* TiRuO4 (P21/c): GGA-PBEsol cell volume 124.0 Å³, number of atoms in the cell 12